Calculated properties

Formula	Symmetry	Functional	Curie Weiss temperature without 4f moments [K]
ErCo₃B₂	P6/mmm	r2SCAN	73